a fit to the RPA's screening (on r2SCAN's bands) run on Lu4W3Mo3O24 (No. 5) finished: inverse screening length = 1.41 Å⁻¹
a fit to the RPA's screening (on r2SCAN's bands) run on Mg2AsN3 (Cmc21) finished: inverse screening length = 1.35 Å⁻¹
a fit to the RPA's screening (on r2SCAN's bands) run on Zn(SeCN)2 (I-4) finished: inverse screening length = 1.19 Å⁻¹
a fit to the RPA's screening (on r2SCAN's bands) run on Al3PSe3 (No. 7) finished: inverse screening length = 1.19 Å⁻¹
a fit to the RPA's screening (on r2SCAN's bands) run on K2MgCl4 (No. 139) finished: inverse screening length = 1.28 Å⁻¹
a fit to the RPA's screening (on r2SCAN's bands) run on RbSrBi (No. 129) finished: inverse screening length = 1.02 Å⁻¹
a fit to the RPA's screening (on r2SCAN's bands) run on Ba2Sr2Ti3GeO12 (No. 166) finished: inverse screening length = 1.41 Å⁻¹
a fit to the RPA's screening (on r2SCAN's bands) run on Ca2(CN2)Te (No. 12) finished: inverse screening length = 1.25 Å⁻¹
a fit to the RPA's screening (on r2SCAN's bands) run on ThMg2C2 (No. 164) finished: inverse screening length = 1.33 Å⁻¹
a fit to the RPA's screening (on r2SCAN's bands) run on (NH4)2(I2)I2 (C2/m) finished: inverse screening length = 1.07 Å⁻¹
a fit to the RPA's screening (on r2SCAN's bands) run on cubic BAs (F-43m) finished: inverse screening length = 1.36 Å⁻¹
a fit to the RPA's screening (on r2SCAN's bands) run on KCdAs (No. 129) finished: inverse screening length = 1.16 Å⁻¹